r2SCAN gives Ge4Mn4Zr3 in Immm a convex hull distance ΔE_hull of 42 meV atom⁻¹, a cohesive energy per atom of 4.71 eV atom⁻¹, an electronic density of states at the Fermi level N(E_F) of 0.46 per eV per atom, a bare Sommerfeld coefficient of 11.9 mJ/(mol K²) and a theoretical density of 7.10 g/cm^3.
r2SCAN predicts that Ba7In4Ge9 in Fmm2 has a convex hull distance ΔE_hull of 57 meV atom⁻¹, a cohesive energy per atom of 3.53 eV atom⁻¹, an electronic density of states at the Fermi level N(E_F) of 0.50 per eV per atom, a bare Sommerfeld coefficient of 23.6 mJ/(mol K²) and a theoretical density of 5.51 g/cm^3.
r2SCAN predicts that Mg2Rh2P in P4/mbm has a convex hull distance ΔE_hull of 67 meV atom⁻¹, a cohesive energy per atom of 4.20 eV atom⁻¹, an electronic density of states at the Fermi level N(E_F) of 0.40 per eV per atom, a bare Sommerfeld coefficient of 4.75 mJ/(mol K²) and a theoretical density of 6.03 g/cm^3.
r2SCAN gives Ge2Mg6Si in P-62m a convex hull distance ΔE_hull of 97 meV atom⁻¹, a cohesive energy per atom of 2.73 eV atom⁻¹, an electronic density of states at the Fermi level N(E_F) of 0.14 per eV per atom, a bare Sommerfeld coefficient of 3.06 mJ/(mol K²) and a theoretical density of 2.98 g/cm^3.
r2SCAN gives GeHf4Se5 in C2/m a convex hull distance ΔE_hull of 41 meV atom⁻¹, a cohesive energy per atom of 5.51 eV atom⁻¹, an electronic density of states at the Fermi level N(E_F) of 0.30 per eV per atom, a bare Sommerfeld coefficient of 7.1 mJ/(mol K²), a theoretical density of 8.45 g/cm^3 and an E_form (SOC) of -1.311 eV atom⁻¹.
r2SCAN predicts that Sr2Zn3In4Ga in P-4m2 has a convex hull distance ΔE_hull of 38 meV atom⁻¹, a cohesive energy per atom of 2.43 eV atom⁻¹, an electronic density of states at the Fermi level N(E_F) of 0.32 per eV per atom, a bare Sommerfeld coefficient of 7.6 mJ/(mol K²) and a theoretical density of 6.23 g/cm^3.
r2SCAN gives Al4Mo2Zr in I4/mmm a convex hull distance ΔE_hull of 35 meV atom⁻¹, a cohesive energy per atom of 4.88 eV atom⁻¹, an electronic density of states at the Fermi level N(E_F) of 0.46 per eV per atom, a bare Sommerfeld coefficient of 7.63 mJ/(mol K²) and a theoretical density of 5.66 g/cm^3.
r2SCAN gives MnSb2Sc3Zr3 in P-62m a convex hull distance ΔE_hull of 59 meV atom⁻¹, a cohesive energy per atom of 4.71 eV atom⁻¹, an electronic density of states at the Fermi level N(E_F) of 0.58 per eV per atom, a bare Sommerfeld coefficient of 12.33 mJ/(mol K²), a theoretical density of 5.95 g/cm^3 and an E_form (SOC) of -0.550 eV atom⁻¹.
r²SCAN+rVV10 predicts that Bi5InSr2 in I4/mmm has a convex hull distance ΔE_hull of 57 meV atom⁻¹, a cohesive energy per atom of 2.91 eV atom⁻¹, an electronic density of states at the Fermi level N(E_F) of 0.57 per eV per atom, a bare Sommerfeld coefficient of 10.80 mJ/(mol K²), a theoretical density of 8.90 g/cm^3 and an E_form (SOC) of -0.514 eV atom⁻¹.
r2SCAN predicts that Hf3Pd4Si4 in Immm has a convex hull distance ΔE_hull of 41 meV atom⁻¹, a cohesive energy per atom of 5.78 eV atom⁻¹, an electronic density of states at the Fermi level N(E_F) of 0.18 per eV per atom, a bare Sommerfeld coefficient of 4.7 mJ/(mol K²), a theoretical density of 10.22 g/cm^3 and an E_form (SOC) of -0.850 eV atom⁻¹.
r2SCAN gives GaRh4SnZn2 in P4/mmm a convex hull distance ΔE_hull of 0.0 meV atom⁻¹, a cohesive energy per atom of 4.46 eV atom⁻¹, an electronic density of states at the Fermi level N(E_F) of 0.16 per eV per atom, a bare Sommerfeld coefficient of 3.04 mJ/(mol K²), a theoretical density of 10.74 g/cm^3 and an E_form (SOC) of -0.604 eV atom⁻¹.
r2SCAN predicts that NbBeSi in Pnma has a convex hull distance ΔE_hull of 6 meV atom⁻¹, a cohesive energy per atom of 5.46 eV atom⁻¹, an electronic density of states at the Fermi level N(E_F) of 0.35 per eV per atom, a bare Sommerfeld coefficient of 2.52 mJ/(mol K²) and a theoretical density of 5.71 g/cm^3.
r²SCAN+rVV10 predicts that SeTe2Y3 in C2/m has a convex hull distance ΔE_hull of 44 meV atom⁻¹, a cohesive energy per atom of 5.17 eV atom⁻¹, an electronic density of states at the Fermi level N(E_F) of 0.38 per eV per atom, a bare Sommerfeld coefficient of 5.34 mJ/(mol K²), a theoretical density of 6.12 g/cm^3 and an E_form (SOC) of -1.708 eV atom⁻¹.
r2SCAN predicts that IrScY in Pnma has a convex hull distance ΔE_hull of 0.0 meV atom⁻¹, a cohesive energy per atom of 5.94 eV atom⁻¹, an electronic density of states at the Fermi level N(E_F) of 0.77 per eV per atom, a bare Sommerfeld coefficient of 5.43 mJ/(mol K²), a theoretical density of 8.21 g/cm^3 and an E_form (SOC) of -0.842 eV atom⁻¹.
r2SCAN gives Ir6RuTi in P4/mmm a convex hull distance ΔE_hull of 39 meV atom⁻¹, a cohesive energy per atom of 7.09 eV atom⁻¹, an electronic density of states at the Fermi level N(E_F) of 0.79 per eV per atom, a bare Sommerfeld coefficient of 14.88 mJ/(mol K²), a theoretical density of 19.06 g/cm^3 and an E_form (SOC) of -0.376 eV atom⁻¹.
r2SCAN predicts that La3AlGe2 in Pnma has a convex hull distance ΔE_hull of 67 meV atom⁻¹, a cohesive energy per atom of 4.66 eV atom⁻¹, an electronic density of states at the Fermi level N(E_F) of 0.57 per eV per atom, a bare Sommerfeld coefficient of 8.10 mJ/(mol K²) and a theoretical density of 5.89 g/cm^3.
r2SCAN predicts that Ag2Ba6Ni in P2_1/c has a convex hull distance ΔE_hull of 27 meV atom⁻¹, a cohesive energy per atom of 2.61 eV atom⁻¹, an electronic density of states at the Fermi level N(E_F) of 0.75 per eV per atom, a bare Sommerfeld coefficient of 16.02 mJ/(mol K²) and a theoretical density of 4.57 g/cm^3.
r2SCAN predicts that As2PtTi2 in P6_3/mmc has a convex hull distance ΔE_hull of 271 meV atom⁻¹, a cohesive energy per atom of 4.87 eV atom⁻¹, an electronic density of states at the Fermi level N(E_F) of 0.34 per eV per atom, a bare Sommerfeld coefficient of 4.00 mJ/(mol K²), a theoretical density of 8.52 g/cm^3 and an E_form (SOC) of -0.709 eV atom⁻¹.
r2SCAN predicts that SmCu2Ge2 in I4/mmm has a convex hull distance ΔE_hull of 0.0 meV atom⁻¹, an electronic density of states at the Fermi level N(E_F) of 0.24 per eV per atom, a bare Sommerfeld coefficient of 2.80 mJ/(mol K²) and a theoretical density of 8.22 g/cm^3.
r2SCAN predicts that TlMnTc2O8 in C2/m has a convex hull distance ΔE_hull of 102 meV atom⁻¹, a cohesive energy per atom of 4.93 eV atom⁻¹, an electronic density of states at the Fermi level N(E_F) of 0.41 per eV per atom, a bare Sommerfeld coefficient of 11.6 mJ/(mol K²), a theoretical density of 4.71 g/cm^3 and an E_form (SOC) of -1.533 eV atom⁻¹.
r²SCAN+rVV10 gives GdLa2Sb3 in P-3m1 a convex hull distance ΔE_hull of 6 meV atom⁻¹, a cohesive energy per atom of 4.98 eV atom⁻¹, an electronic density of states at the Fermi level N(E_F) of 0.09 per eV per atom, a bare Sommerfeld coefficient of 1.26 mJ/(mol K²), a theoretical density of 6.65 g/cm^3 and an E_form (SOC) of -1.464 eV atom⁻¹.
r2SCAN gives BaMg5Zn2 in Immm a convex hull distance ΔE_hull of 5 meV atom⁻¹, a cohesive energy per atom of 1.82 eV atom⁻¹, an electronic density of states at the Fermi level N(E_F) of 0.48 per eV per atom, a bare Sommerfeld coefficient of 9.12 mJ/(mol K²) and a theoretical density of 3.24 g/cm^3.
r²SCAN+rVV10 gives AsBaClYb in R3m a convex hull distance ΔE_hull of 110 meV atom⁻¹, a cohesive energy per atom of 4.13 eV atom⁻¹, an electronic density of states at the Fermi level N(E_F) of 0.70 per eV per atom, a bare Sommerfeld coefficient of 6.60 mJ/(mol K²), a theoretical density of 5.90 g/cm^3 and an E_form (SOC) of -1.916 eV atom⁻¹.
r2SCAN predicts that AlHfSi in Cmcm has a convex hull distance ΔE_hull of 88 meV atom⁻¹, a cohesive energy per atom of 5.36 eV atom⁻¹, an electronic density of states at the Fermi level N(E_F) of 0.40 per eV per atom, a bare Sommerfeld coefficient of 2.85 mJ/(mol K²), a theoretical density of 7.65 g/cm^3 and an E_form (SOC) of -0.490 eV atom⁻¹.
r2SCAN gives Ge3PS4Sc8 in R-3m a convex hull distance ΔE_hull of 13 meV atom⁻¹, a cohesive energy per atom of 5.33 eV atom⁻¹, an electronic density of states at the Fermi level N(E_F) of 0.20 per eV per atom, a bare Sommerfeld coefficient of 7.5 mJ/(mol K²) and a theoretical density of 3.98 g/cm^3.
r²SCAN+rVV10 predicts that PrTe2Se in Cmcm (remark: 4f levels left out) has a convex hull distance ΔE_hull of 5 meV atom⁻¹, an electronic density of states at the Fermi level N(E_F) of 0.16 per eV per atom, a bare Sommerfeld coefficient of 1.48 mJ/(mol K²), a theoretical density of 6.70 g/cm^3 and an E_form (SOC) of -1.343 eV atom⁻¹.
r2SCAN gives YRuGa in Pnma a convex hull distance ΔE_hull of 0.0 meV atom⁻¹, a cohesive energy per atom of 5.03 eV atom⁻¹, an electronic density of states at the Fermi level N(E_F) of 0.71 per eV per atom, a bare Sommerfeld coefficient of 4.98 mJ/(mol K²) and a theoretical density of 7.58 g/cm^3.
r2SCAN predicts that Ag2Al4Zn3 in P3m1 has a convex hull distance ΔE_hull of 92 meV atom⁻¹, a cohesive energy per atom of 2.66 eV atom⁻¹, an electronic density of states at the Fermi level N(E_F) of 0.29 per eV per atom, a bare Sommerfeld coefficient of 6.03 mJ/(mol K²) and a theoretical density of 6.00 g/cm^3.
r2SCAN predicts that GaSiZr4 in I422 has a convex hull distance ΔE_hull of 2 meV atom⁻¹, a cohesive energy per atom of 5.72 eV atom⁻¹, an electronic density of states at the Fermi level N(E_F) of 0.73 per eV per atom, a bare Sommerfeld coefficient of 10.26 mJ/(mol K²) and a theoretical density of 6.44 g/cm^3.
r2SCAN gives MgSi in Cmcm a convex hull distance ΔE_hull of 157 meV atom⁻¹, a cohesive energy per atom of 3.19 eV atom⁻¹, an electronic density of states at the Fermi level N(E_F) of 0.28 per eV per atom, a bare Sommerfeld coefficient of 1.32 mJ/(mol K²) and a theoretical density of 2.33 g/cm^3.
r2SCAN gives AuGaV in P4/nmm a convex hull distance ΔE_hull of 40 meV atom⁻¹, a cohesive energy per atom of 3.84 eV atom⁻¹, an electronic density of states at the Fermi level N(E_F) of 0.58 per eV per atom, a bare Sommerfeld coefficient of 4.08 mJ/(mol K²), a theoretical density of 11.36 g/cm^3 and an E_form (SOC) of -0.204 eV atom⁻¹.
r²SCAN+rVV10 gives SeSi2 in Cmcm a convex hull distance ΔE_hull of 53 meV atom⁻¹, a cohesive energy per atom of 4.31 eV atom⁻¹, an electronic density of states at the Fermi level N(E_F) of 0.013 per eV per atom, a bare Sommerfeld coefficient of 0.09 mJ/(mol K²) and a theoretical density of 3.27 g/cm^3.